Computed values

Formula & Space group & experiment & Method & Result \\
\hline
tetragonal ZnMnV$_{4}$O$_{8}$ & #82 & - & r2SCAN+U & mass density 4.93 g/cm³; signed distance to the hull of all other phases (positive above) 3 meV/atom \\
orthorhombic MgGeAsP & #24 & - & r2SCAN & mass density 3.61 g/cm³; signed distance to the hull of all other phases (positive above) 13 meV/atom; cohesive energy 3.34 eV atom⁻¹ \\
trigonal Mn$_{3}$Cr$_{2}$S$_{6}$ & #164 & - & r2SCAN & mass density 3.89 g/cm³; signed distance to the hull of all other phases (positive above) 100 meV/atom; cohesive energy 4.14 eV atom⁻¹ \\
GdCl3 & P63/m & density = 4.52 g/cm³ & r2SCAN & mass density 4.46 g/cm³; signed distance to the hull of all other phases (positive above) -806 meV/atom; cohesive energy 4.58 eV atom⁻¹ \\
hexagonal Th$_{2}$AgAuIn$_{2}$ & #186 & - & r2SCAN & mass density 10.39 g/cm³; cohesive energy 4.34 eV atom⁻¹; electronic density of states at the Fermi level N(E$_{F}$) 0.09 per eV per atom \\
orthorhombic Ca$_{2}$MnO$_{3}$Br & #63 & - & PBE & mass density 4.01 g/cm³; signed distance to the hull of all other phases (positive above) -27 meV/atom; cohesive energy 5.00 eV atom⁻¹ \\
rhombohedral GaGe$_{2}$As & #160 & - & r2SCAN+rVV10 & mass density 5.32 g/cm³; signed distance to the hull of all other phases (positive above) 39 meV/atom; cohesive energy 3.73 eV atom⁻¹ \\
orthorhombic Ta$_{2}$WB$_{4}$ & #71 & - & PBE & mass density 13.66 g/cm³; signed distance to the hull of all other phases (positive above) 98 meV/atom; cohesive energy 7.64 eV atom⁻¹; electronic density of states at the Fermi level N(E$_{F}$) 0.32 per eV per atom \\